Calculated properties

| formula | symmetry | case | method | remark | result |
|---|---|---|---|---|---|
| BaRhSn3 | I4mm, no. 107 | - | DFT (r2SCAN) | - | width of the photon-energy interval showing hyperbolic behaviour 0.00 eV; CIELAB chroma 2; L* value 75; a* (redness/greenness) -1; b* component in CIE L*a*b* color space -2; plasma energy (minimum over polarisation directions) 3.46 eV |
| Ba2KO5Ta | P4/nmm, no. 129 | - | DFT (r2SCAN) | - | net magnetization 0.00 μB per atom |
| AlBP2 | P-4m2, no. 115 | P = 5 GPa | PET-OMAD-S (machine-learned potential) | - | isotropic average of the lattice thermal conductivity tensor at room temperature 99.83 W/m-K; in-plane (⊥ c) lattice thermal conductivity at room temperature 108.5 W/m-K; lattice thermal conductivity in the c direction at room temperature 82.46 W/m-K; average κL at room temperature (isotopically pure) 101.2 W/m-K |
| N4Sc3Ti | Pm-3m, no. 221 | - | DFT (PBEsol) | without LO-TO splitting | highest-frequency Γ mode without LO–TO splitting 570 cm^-1 |
| B2 ScCu | Pm-3m | - | DFT (r2SCAN) | - | electron-phonon mass enhancement parameter λ 0.464; electronic MFP λe (T = 300 K) 4.399 nm |
| AuKTe2 | C2/m, no. 12 | - | rev-vdW-DF2 | - | ΔEf -0.40 eV per atom |
| MgZn2Te3 | P3m1 | on the lattice of MgCd2Te3 | DFT (PBEsol) | - | mean NN distance 2.757 Å; mean distance between the zinc site and the 4 closest atoms 2.772 Å |
| α-quartz-type BeF2 | - | - | DFT (PBE) | doubtful | harmonic average of the effective mass of holes over crystal directions 7.313 m_e |
| MnRhS4 | P21/c, no. 14 | - | WC | doubtful: it includes the strain energy of another functional's geometry | ΔEf -0.68 eV per atom |
| Au4Cd3Sm | Im-3m, no. 229 | - | DFT (r2SCAN) | 4f moments left out | net magnetization 0.00 μB per atom |
| CoLi3NiO5 | P-1, no. 2 | element: Li | PBEsol, harmonic | - | minimum PBEsol ω_opt at Γ (< 0 if imaginary) 191 cm^-1; highest Γ-point phonon frequency without LO-TO splitting (PBEsol) 611 cm^-1; PBEsol frequency of the softest cell-doubling mode (negative values denote imaginary modes) 87 cm^-1; most negative imaginary-mode wavenumber calculated with the PBEsol functional (0 if none) 0 cm^-1; highest phonon frequency calculated with PBEsol 644 cm^-1; centroid of the PBEsol phonon density of states 407 cm^-1 |
| CaMgOs2Si2 | P4mm, no. 99 | - | DFT (r2SCAN) | - | crystallographic density Dx 7.52 g cm⁻³; E_coh per atom 5.32 eV per atom; DOS at EF 0.365 per eV per atom |
| CuNi4O8 | Cm, no. 8 | - | r2SCAN+U | - | specific capacity Q at full Li insertion 122 mAh/g; average Li insertion potential 3.61 V |
| Ca impurity in 100-nm-thick Ga21In15N36 with a doping concentration of 3 × 10¹⁶ cm⁻³ | - | - | VASP (PBE+U) | - | defect level above the VBM 0.4558 eV; log10 of the dark current per unit area -26.6 A/cm² |
| RbBe2F5 | P321 | - | DFT (r2SCAN) | - | optical dielectric constant 1.81; lowest Γ-point optical vibrational wavenumber 26 cm^-1; highest zone-centre phonon wavenumber with the longitudinal-optical (LO) correction 1029 cm^-1 |
| ordered Sc0.25Ga0.5Al0.25N | P-4m2, no. 115 | - | DFT (PBE) | - | ΔEf -0.92 eV per atom |
| M-fergusonite LuNbO4 | - | - | hybrid DFT (HSE06) | - | calculated E_gap 5.23 eV |
| Li2O3Si | Cmc21, no. 36 | - | r2SCAN+rVV10 | - | dh 2.1 pC/N; minimum principal converse piezoelectric coefficient d with the field along the polar axis -4.7 pC/N; highest piezoelectric charge constant in shear 12.1 pC/N; maximum thickness-shear electromechanical coupling coefficient k² 11.6 % |
| Ge2LaLiMn | I-4m2, no. 119 | - | DFT (r2SCAN) | - | max. atomic moment 3.85 Bohr magnetons; magnetisation μ0M 0.47 T; absolute spin polarisation at the Fermi level 44 %; energy by which FM order is favored over the best competing order 48 meV per magnetic atom |
| OsSb2V13 | Fm-3, no. 202 | - | a learned potential, quasi-harmonic to first order, on a structure that the potential relaxed and DFT didn't | - | mean linear thermal expansivity at room temperature calculated with a machine-learned force field (MLFF) 8.0 ppm/°C; average linear CTE (300–1000 K, MLIP) 8.5 ppm/°C; mean Grüneisen constant at room temperature using a machine-learned force field 1.61; thermal pressure coefficient at room temperature from a machine-learning potential 4.26 MPa/K; MLIP-predicted coefficient of thermal expansion αa at room temperature 8.0 ppm/°C; linear thermal expansion coefficient along the b axis at room temperature from a machine-learned potential 8.0 ppm/°C |
| ordered BaGe0.5Si0.5O3 | Cm, no. 8 | - | r2SCAN+rVV10 | - | atomic volume 16.4 Å3/atom |
| BeCaF4 | I41/amd, no. 141 | - | hybrid DFT (HSE06) | - | calculated minimum direct band gap 10.37 eV |
| PbS2Sn | Pmn21, no. 31 | - | vdW-DF-cx | - | net magnetization 0.00 μB per atom |
| Cd5CsTl4 | P6mm, no. 183 | - | DFT (LDA) | - | net magnetization 0.00 μB per atom |